Simulation summary

formula; space group; method; result
Pb₂CGe; No. 160; PBE+D3; conventional cell volume (hexagonal axes, Z = 3) 307.9 Å³
Sc₂InN; No. 194; DFT (r2SCAN); "unit cell volume 137.0 Å³; number of atoms in the cell 8"
KBe₂AsSe; No. 107; rev-vdW-DF2; volume of the unit cell (Z = 2) 195.2 Å³
BeAg₂SnTe₄; No. 82; hybrid DFT (HSE06); unit cell volume (Z = 2) 484.4 Å³
Zn₃Sn₅O₈; No. 99; DFT (LDA); "cell volume 257.5 Å³; number of formula units Z 1"
K₄AuCuAs₂; No. 12; DFT (PBEsol); "volume of the conventional unit cell 444.1 Å³; number of atoms in the cell 16"
Li3BiZn2O6; Fddd; r2SCAN+rVV10; unit-cell volume (Z = 8) 953.3 Å³
TeS₂O₈; No. 12; r2SCAN+rVV10; "conventional cell volume 292.4 Å³; number of formula units Z 2"